DFT results

[PBEsol] PbGaSnH (space group P3m1): softest optical mode frequency at q = 0 (negative if unstable) = -44.84 cm^-1
[HSE06] RaBa₂Br₆ (space group No. 189): theoretical smallest direct band-gap energy Eg,dir = 4.97 eV